Calculated properties

Compound  Symmetry  System  Theory  Remark  Result
Ag2CdSiSe4  I-42m  Se on Cd's site  DFT-HSE06  further charges may be stable  (0/2-) level relative to the valence band maximum 1.19 eV; (0/2-) level's depth below the conduction band minimum 0.21 eV
O12 Y4 Zr3  P$\bar{1}$, No. 2  native yttrium interstitial (Y$_{\mathrm{i}}$)  r²SCAN with HSE06 band edges  further charges may be stable  (3+/2+) level relative to the valence band maximum 4.21 eV; (3+/2+) level's depth below the conduction band minimum 1.62 eV
IrSbTe  P213  Ir vacancy  r²SCAN with HSE06 band edges  -  (0/-) level relative to the valence band maximum 0.73 eV; (0/-) level's depth below the conduction band minimum 0.53 eV; (-/2-) level relative to the valence band maximum 0.83 eV; (-/2-) level's depth below the conduction band minimum 0.43 eV
lanthanum oxyselenide  P$\bar{3}$m1, No. 164  native selenium interstitial (Se$_{\mathrm{i}}$)  DFT-HSE06  -  (0/2-) level relative to the valence band maximum 1.52 eV; (0/2-) level's depth below the conduction band minimum 1.86 eV
P1 S1 Se3 Y1  P$\bar{1}$, No. 2  fluorine-on-sulfur substitution (F$_{\mathrm{S}}$)  r²SCAN+rVV10 with HSE06 band edges  -  (0/-) level relative to the valence band maximum 1.18 eV; (0/-) level's depth below the conduction band minimum 0.97 eV
Cu2 Si1 Te3  Cc, No. 9  interstitial hydrogen atom (H$_{\mathrm{i}}$)  DFT-HSE06  -  (0/-) level relative to the valence band maximum 0.03 eV; (0/-) level's depth below the conduction band minimum 0.84 eV
monoclinic zirconium oxide  P2$_1$/c, No. 14  complex of a scandium-on-zirconium substitution and a gallium-on-zirconium substitution (Sc$_{\mathrm{Zr}}$–Ga$_{\mathrm{Zr}}$)  DFT-r2SCAN  the host may rearrange around Ga_Zr–Sc_Zr(0)  (0/2-) level relative to the valence band maximum 0.72 eV
amorphous O$_{71.43}$Ta$_{28.57}$  -  interstitial hydrogen atom (H$_{\mathrm{i}}$), mean over sites  DFT-HSE06  this method failed its lab check; a learned potential made the glass  (+/-) level relative to the valence band maximum 4.16 eV; (+/-) level's depth below the conduction band minimum 0.73 eV
h-boron nitride  -  interstitial carbon atom (C$_{\mathrm{i}}$)  DFT-HSE06  -  (0/-) level relative to the valence band maximum 2.30 eV; (0/-) level's depth below the conduction band minimum 3.22 eV; (-/2-) level relative to the valence band maximum 3.95 eV; (-/2-) level's depth below the conduction band minimum 1.57 eV
copper thiophosphate  Pmn2$_1$, No. 31  vanadium-on-copper substitution, site 2a at 0 0.15 0  DFT-HSE06  -  (+/-) level relative to the valence band maximum 1.53 eV; (+/-) level's depth below the conduction band minimum 0.71 eV
MgCd2Se2S  Cmc21  Cd vacancy  DFT-HSE06  further charges may be stable  (2+/0) level relative to the valence band maximum 0.86 eV; (2+/0) level's depth below the conduction band minimum 1.60 eV; (0/2-) level relative to the valence band maximum 1.13 eV; (0/2-) level's depth below the conduction band minimum 1.33 eV
alpha-gallium(III) nitride  -  interstitial magnesium atom (Mg$_{\mathrm{i}}$)  DFT-HSE06  further charges may be stable  (2+/+) level relative to the valence band maximum 3.09 eV; (2+/+) level's depth below the conduction band minimum 0.11 eV; (+/0) level's depth below the conduction band minimum 0.03 eV
zinc-blende indium(III) arsenide  F$\bar{4}$3m, No. 216  fluorine-on-arsenic substitution (F$_{\mathrm{As}}$)  r²SCAN+rVV10 with HSE06 band edges  further charges may be stable  (2+/0) level relative to the valence band maximum 0.30 eV; (2+/0) level's depth below the conduction band minimum 0.13 eV
As1 B1 Ba3 O3  P6$_3$/mmc, No. 194  selenium-on-arsenic substitution (Se$_{\mathrm{As}}$)  r²SCAN with HSE06 band edges  further charges may be stable  (+/0) level relative to the valence band maximum 2.23 eV; (+/0) level's depth below the conduction band minimum 0.06 eV
alpha-quartz germanium oxide  P3$_1$21, No. 152  complex of a vacant oxygen site and a nitrogen-on-oxygen substitution (Va$_{\mathrm{O}}$–N$_{\mathrm{O}}$)  PBE0  N_O–v_O(+1) has rearranged away from the named sites; N_O–v_O(0) has rearranged away from the named sites  (+/0) level relative to the valence band maximum 3.79 eV
wurtzite-derived Mg2SbN3  Cmc21  Sb on Mg's site  DD-RSH-CAM  further charges may be stable  (3+/+) level relative to the valence band maximum 2.03 eV; (3+/+) level's depth below the conduction band minimum 1.30 eV; (+/0) level relative to the valence band maximum 3.28 eV; (+/0) level's depth below the conduction band minimum 0.04 eV
GeO5Pb3  P21  praseodymium substitutional on lead, 2a site at (0.01, 0.73, 0.5)  DFT-HSE06  4f levels left out  (+/0) level relative to the valence band maximum 3.27 eV; (+/0) level's depth below the conduction band minimum 0.03 eV
ordered Cd$_{0.875}$Zn$_{0.125}$Te  F$\bar{4}$3m, No. 216  nickel-on-zinc substitution (Ni$_{\mathrm{Zn}}$)  DFT-HSE06  -  (0/-) level relative to the valence band maximum 1.03 eV; (0/-) level's depth below the conduction band minimum 0.57 eV
KNaLaNbO5  P4/nmm  Ba on K's site  r²SCAN with HSE06 band edges  further charges may be stable  (+/0) level relative to the valence band maximum 4.10 eV
N2 O1 Sr1 W1  P1, No. 1  strontium-on-tungsten antisite defect (Sr$_{\mathrm{W}}$), site 1a at 0.64 0.62 0.11  DFT-HSE06  further charges may be stable  (0/-) level relative to the valence band maximum 0.57 eV; (0/-) level's depth below the conduction band minimum 0.84 eV; (-/2-) level relative to the valence band maximum 0.87 eV; (-/2-) level's depth below the conduction band minimum 0.54 eV; (2-/4-) level relative to the valence band maximum 1.40 eV; (2-/4-) level's depth below the conduction band minimum 0.01 eV
monoclinic silicon arsenide  C2/m, No. 12  sulfur-on-arsenic substitution (S$_{\mathrm{As}}$), site 4i at 0.04 0 0.32  DFT-HSE06  -  (+/-) level relative to the valence band maximum 1.15 eV; (+/-) level's depth below the conduction band minimum 0.38 eV
ordered BaSe$_{0.5}$S$_{0.5}$  R$\bar{3}$m, No. 166  selenium-on-sulfur antisite defect (Se$_{\mathrm{S}}$)  r²SCAN+rVV10 with HSE06 band edges  -  (+/0) level relative to the valence band maximum 0.04 eV; (+/0) level's depth below the conduction band minimum 2.86 eV
wurtzite aluminum nitride  P6$_3$mc, No. 186  complex of a beryllium-on-aluminum substitution and a beryllium-on-aluminum substitution (Be$_{\mathrm{Al}}$–Be$_{\mathrm{Al}}$)  PBE0  -  (-/2-) level relative to the valence band maximum 2.27 eV
ordered CaZr$_{0.5}$Ti$_{0.5}$SiO$_5$  P$\bar{1}$, No. 2  lithium-on-calcium substitution (Li$_{\mathrm{Ca}}$)  DD-RSH-CAM  -  (0/-) level relative to the valence band maximum 2.56 eV; (0/-) level's depth below the conduction band minimum 4.38 eV